r2SCAN+SOC predicts that holes in AgPS3 (C2/m) has a Seebeck coefficient at 600 K (doping 1e+18 per cm³) of 758 μV/K, a Seebeck coefficient at 600 K (doping 1e+19 per cm³) of 560 μV/K, a Seebeck coefficient at 600 K (doping 1e+20 per cm³) of 362 μV/K and a Seebeck coefficient at 600 K (doping 1e+21 per cm³) of 166 μV/K. HSE06+SOC gives conduction-band electrons in Ba3CaGe2O8 (P-3m1) a Seebeck coefficient at 600 K (doping 1e+18 per cm³) of -465 μV/K, a Seebeck coefficient at 600 K (doping 1e+19 per cm³) of -271 μV/K and a Seebeck coefficient at 600 K (doping 1e+20 per cm³) of -105 μV/K. HSE06+SOC gives p-type conduction in MgPSeS2 (C2/m) a Seebeck coefficient at 600 K (doping 1e+18 per cm³) of 698 μV/K, a Seebeck coefficient at 600 K (doping 1e+19 per cm³) of 500 μV/K, a Seebeck coefficient at 600 K (doping 1e+20 per cm³) of 305 μV/K and a Seebeck coefficient at 600 K (doping 1e+21 per cm³) of 126 μV/K. r2SCAN+SOC predicts that p-type conduction in HgCd2S3 (Cmc2_1) (remark: The undoped crystal's own electrons and holes change the coefficient by 10 μV/K or more up to 10¹⁸ per cm³ at 900 K, and the second set's often at heavier doping and lower temperature too. Those values hang on the gap, and on giving electrons and holes the same relaxation time. r2SCAN usually makes a gap too narrow. HSE06 gives these bands a gap of 1.60 eV) has a Seebeck coefficient at 600 K (doping 1e+18 per cm³) of 671 μV/K, a Seebeck coefficient at 600 K (doping 1e+19 per cm³) of 473 μV/K, a Seebeck coefficient at 600 K (doping 1e+20 per cm³) of 280 μV/K and a Seebeck coefficient at 600 K (doping 1e+21 per cm³) of 114 μV/K. r2SCAN+SOC predicts that conduction-band electrons in AgHgVO4 (C2) has a Seebeck coefficient at 600 K (doping 1e+18 per cm³) of -650 μV/K, a Seebeck coefficient at 600 K (doping 1e+19 per cm³) of -452 μV/K, a Seebeck coefficient at 600 K (doping 1e+20 per cm³) of -260 μV/K and a Seebeck coefficient at 600 K (doping 1e+21 per cm³) of -108 μV/K. r2SCAN+SOC gives electrons in Nd(OH)2Cl (P21/m) a Seebeck coefficient at 600 K (doping 1e+18 per cm³) of -587 μV/K, a Seebeck coefficient at 600 K (doping 1e+19 per cm³) of -390 μV/K, a Seebeck coefficient at 600 K (doping 1e+20 per cm³) of -204 μV/K and a Seebeck coefficient at 600 K (doping 1e+21 per cm³) of -76 μV/K. r2SCAN+SOC gives conduction-band electrons in palladium(II) sulfite (PdSO3) (P2_1/m) (remark: The undoped crystal's own electrons and holes change the coefficient by 10 μV/K or more up to 10¹⁸ per cm³ at 900 K, and the second set's often at heavier doping and lower temperature too. Those values hang on the gap, and on giving electrons and holes the same relaxation time. r2SCAN usually makes a gap too narrow. HSE06 gives these bands a gap of 2.38 eV) a Seebeck coefficient at 600 K (doping 1e+18 per cm³) of -604 μV/K, a Seebeck coefficient at 600 K (doping 1e+19 per cm³) of -406 μV/K, a Seebeck coefficient at 600 K (doping 1e+20 per cm³) of -211 μV/K and a Seebeck coefficient at 600 K (doping 1e+21 per cm³) of -69 μV/K. HSE06+SOC gives p-type conduction in rubidium hexafluoridobromate(V) (RbBrF6) (R-3m) (remark: The holes are so heavy that they may hop rather than move in bands, which the calculation assumes) a Seebeck coefficient at 600 K (doping 1e+18 per cm³) of 818 μV/K, a Seebeck coefficient at 600 K (doping 1e+19 per cm³) of 620 μV/K, a Seebeck coefficient at 600 K (doping 1e+20 per cm³) of 421 μV/K and a Seebeck coefficient at 600 K (doping 1e+21 per cm³) of 222 μV/K. r2SCAN+SOC gives p-type conduction in rutile platinic oxide (remark: The undoped crystal's own electrons and holes change the coefficient by 10 μV/K or more up to 10²¹ per cm³ at 300 K, up to 10²¹ at 600 K and up to 10²¹ at 900 K, and the second set's often at heavier doping and lower temperature too. Those values, of which some even have their sign reversed, hang on the overlap, and on giving electrons and holes the same relaxation time. r2SCAN can close a real gap. HSE06 gives these bands a gap of 0.74 eV) a Seebeck coefficient at 600 K (doping 1e+18 per cm³) of -45 μV/K, a Seebeck coefficient at 600 K (doping 1e+19 per cm³) of -45 μV/K, a Seebeck coefficient at 600 K (doping 1e+20 per cm³) of -42 μV/K and a Seebeck coefficient at 600 K (doping 1e+21 per cm³) of -9 μV/K. r2SCAN+SOC gives conduction-band electrons in hexaindium heptasulfide (In6S7) (P2_1/m) (remark: The undoped crystal's own electrons and holes change the coefficient by 10 μV/K or more up to 10¹⁸ per cm³ at 600 K and up to 10¹⁹ at 900 K, and the second set's often at heavier doping and lower temperature too. Those values hang on the gap, and on giving electrons and holes the same relaxation time. r2SCAN usually makes a gap too narrow. HSE06 gives these bands a gap of 0.81 eV) a Seebeck coefficient at 600 K (doping 1e+18 per cm³) of -434 μV/K, a Seebeck coefficient at 600 K (doping 1e+19 per cm³) of -348 μV/K, a Seebeck coefficient at 600 K (doping 1e+20 per cm³) of -181 μV/K and a Seebeck coefficient at 600 K (doping 1e+21 per cm³) of -57 μV/K. HSE06+SOC gives holes in MoP2 (Cmc21) a Seebeck coefficient at 600 K (doping 1e+18 per cm³) of 1 μV/K, a Seebeck coefficient at 600 K (doping 1e+19 per cm³) of 1 μV/K, a Seebeck coefficient at 600 K (doping 1e+20 per cm³) of 3 μV/K and a Seebeck coefficient at 600 K (doping 1e+21 per cm³) of 10 μV/K. HSE06+SOC predicts that conduction-band electrons in Bi2Sn5S8 (P-3m1) has a Seebeck coefficient at 600 K (doping 1e+18 per cm³) of 74 μV/K, a Seebeck coefficient at 600 K (doping 1e+19 per cm³) of 66 μV/K, a Seebeck coefficient at 600 K (doping 1e+20 per cm³) of -31 μV/K and a Seebeck coefficient at 600 K (doping 1e+21 per cm³) of -42 μV/K. r2SCAN+SOC gives electrons in wurtzite-stannite Cu2ZnGeS4 (Pmn21) (remark: The undoped crystal's own electrons and holes change the coefficient by 10 μV/K or more up to 10¹⁸ per cm³ at 900 K, and the second set's often at heavier doping and lower temperature too. Those values hang on the gap, and on giving electrons and holes the same relaxation time. r2SCAN usually makes a gap too narrow. HSE06 gives these bands a gap of 1.77 eV) a Seebeck coefficient at 600 K (doping 1e+18 per cm³) of -401 μV/K, a Seebeck coefficient at 600 K (doping 1e+19 per cm³) of -219 μV/K, a Seebeck coefficient at 600 K (doping 1e+20 per cm³) of -124 μV/K and a Seebeck coefficient at 600 K (doping 1e+21 per cm³) of -81 μV/K. r2SCAN+SOC gives conduction-band electrons in Cu4CdZnSn2S8 (P-42m) (remark: The undoped crystal's own electrons and holes change the coefficient by 10 μV/K or more up to 10¹⁸ per cm³ at 600 K and up to 10¹⁹ at 900 K, and the second set's often at heavier doping and lower temperature too. Those values hang on the gap, and on giving electrons and holes the same relaxation time. r2SCAN usually makes a gap too narrow. HSE06 gives these bands a gap of 1.13 eV) a Seebeck coefficient at 600 K (doping 1e+18 per cm³) of -205 μV/K, a Seebeck coefficient at 600 K (doping 1e+19 per cm³) of -143 μV/K and a Seebeck coefficient at 600 K (doping 1e+20 per cm³) of -70 μV/K. r2SCAN+SOC predicts that electrons in MgZn7Se8 (F-43m) has a Seebeck coefficient at 600 K (doping 1e+18 per cm³) of -330 μV/K, a Seebeck coefficient at 600 K (doping 1e+19 per cm³) of -151 μV/K and a Seebeck coefficient at 600 K (doping 1e+20 per cm³) of -46 μV/K. r2SCAN+SOC gives conduction-band electrons in BiCuSe2 (Pnma) (remark: The undoped crystal's own electrons and holes change the coefficient by 10 μV/K or more up to 10¹⁹ per cm³ at 600 K and up to 10²⁰ at 900 K, and the second set's often at heavier doping and lower temperature too. Those values hang on the gap, and on giving electrons and holes the same relaxation time. r2SCAN usually makes a gap too narrow) a Seebeck coefficient at 600 K (doping 1e+18 per cm³) of -240 μV/K, a Seebeck coefficient at 600 K (doping 1e+19 per cm³) of -378 μV/K, a Seebeck coefficient at 600 K (doping 1e+20 per cm³) of -298 μV/K and a Seebeck coefficient at 600 K (doping 1e+21 per cm³) of -128 μV/K.